First-principles data

NiCo$_{2}$FeSe$_{6}$ (R3) by r2SCAN + spin-orbit coupling → magnetocrystalline anisotropy energy per unit volume 0.64 MJ/m³, MAE 0.17 meV per magnetic atom, magnetocrystalline anisotropy field μ₀H_A 7.9 T, magnetic hardness parameter κ 4.38, upper limit of the energy product 8 kJ/m³, spin magnetization μ₀M 0.20 T
LaCr$_{2}$Si$_{2}$C (P4/mmm) by r2SCAN + spin-orbit coupling → magnetocrystalline anisotropy energy per unit volume 1.29 MJ/m³, MAE 0.36 meV per magnetic atom